[r²SCAN] NaP2 (C2/m): mean phonon frequency (Na) = 135 cm-1, mean phonon frequency (P) = 277 cm-1
[r²SCAN] GaRh4HfMg2 (P4/mmm) (remark: metallic, and in good metals electrons carry most of the heat): bulk over shear modulus = 2.00, longitudinal sound speed = 5.37 km/s, transverse sound speed = 2.94 km/s, mean sound speed = 3.28 km/s, Debye temperature = 397 K, minimum lattice thermal conductivity = 1.0 W/(m K)
[r²SCAN+rVV10] ErCsS2 (P6_3/mmc): mean electron mass = 0.48 m_e
[r²SCAN with HSE06 band edges] CdCu2GeSe3S (Cm), Fe-on-Cu substitution: transition level above valence band (+1/0) = 0.92 eV, transition level below conduction band (+1/0) = 0.10 eV
[PBE0] potassium trihydrogen selenite (Pbcn): energy of formation = -1.05 eV/atom; vs observed: formation enthalpy -1329.1 kJ/mol (polycrystal, 298.15 K, solution calorimetry)
[r²SCAN] LaNi2Si (R-3m): plasma energy (a) = 5.7 eV, plasma energy (c) = 3.2 eV
[r²SCAN+rVV10] C2H2CuN3 (P-1): elastic constant (C44) = 25.9 GPa, elastic constant (C55) = 20.1 GPa, elastic constant (C66) = 29.7 GPa, elastic constant (C14) = -1.8 GPa, elastic constant (C15) = 9.7 GPa, elastic constant (C16) = -16.0 GPa
[r²SCAN+rVV10] barium hydride bromide (P4/nmm): net moment = 0.00 μB/atom
[PBEsol] SnHgCs2S4 (C2): volume = 31.5 Å³/atom
[r²SCAN+rVV10] P-3m1 CaI2(0001) on Cmc21 SrBi2Ta2O9(100): shortest distance across = 2.34 Å
[r²SCAN] tetragonal Ruddlesden-Popper Hf2Sr3O7 (I4/mmm): elastic constant (C11) = 311 GPa, elastic constant (C12) = 59.7 GPa, elastic constant (C13) = 75.5 GPa, elastic constant (C33) = 273 GPa, elastic constant (C44) = 71.3 GPa, elastic constant (C66) = 72.8 GPa
[r²SCAN] Co3MoTi4 (P4/mmm): shear modulus = 65 GPa
[HSE06] Co3O3(PO4) (R3m): electronic permittivity = 5.09, refractive index = 2.26, birefringence = 0.227, reflectance below the gap = 0.149, electronic polarisability = 16.9 Å³ per formula unit
[LDA] zinc titanium nitride (I-42d), +4.5% biaxial strain in the (001) plane, other dimensions held: theoretical smallest direct gap = 2.440 eV
[r²SCAN] Co2CaAsP (I4mm): energy of formation = -0.73 eV/atom
[r²SCAN+rVV10] Rb3Ho3US8 (R-3m): energy of formation = -2.10 eV/atom
[r²SCAN+rVV10] Nd2Bi (I4/mmm) (remark: 4f moments left out): log moment slope with log volume = 1.67, hydrostatic bulk modulus = 57.9 GPa
[r²SCAN] CaBi2O6 (P-31m): shear modulus = 43 GPa, Young's modulus = 112 GPa
[r²SCAN] AlCaSr2O4F (Fmmm): distance to the next valence band = 0.03 eV
[r²SCAN] AlAgNi6 (P4/mmm): states at the Fermi level = 0.71 per eV per atom
[r²SCAN] Ga2Nb2Y (I4/mmm): permittivity at 633 nm (ε1) = 8.6, permittivity at 633 nm (ε2) = 14
[r²SCAN] Zn6Nb2Hf (R-3m): mean interband ε2 from 800 to 2500 nm = 29
[r²SCAN+U+rVV10] Co2CdCsBr8 (R-3): nearest neighbours (Co–Br) = 2.37 Å, nearest neighbours (Cd–Br) = 2.76 Å, nearest neighbours (Cs–Br) = 3.78 Å
[r²SCAN+rVV10] GdSrLiSe3 (C2/m): volume = 25.6 Å³/atom
[r²SCAN] BiLaSrBaO6 (P-1): mean longitudinal polar phonon = 52 meV
[r²SCAN] SrNiCuSi (P63mc): bulk modulus = 79 GPa
[r²SCAN with HSE06 band edges] theta-alumina, Tm-on-Al substitution, site 4i at 0.34 0 0.18, in the growth that favours it most: formation energy with Fermi level at valence band top (charge 0) = 1.84 eV
[r²SCAN with HSE06 band edges] CuGa2 on a 3C-SiC(100) substrate (remark: this method failed its lab check): electron barrier = -0.01 eV, hole barrier = 2.23 eV
[HISS] AgPtLa2Mg4 (Amm2), (010) facet, 11.0 Å film: work function = 3.21 eV
[r²SCAN] Au2MgCaSb2 (Pm): states at Fermi level with spin-orbit coupling = 0.06 per eV per atom
[r²SCAN with HSE06 band edges] PdSn3 on a ZnO(0001) substrate (remark: this method failed its lab check): electron barrier = -0.27 eV, hole barrier = 2.77 eV
[r²SCAN] NiCu2Al2 (C2/c): theoretical band gap = 0.00 eV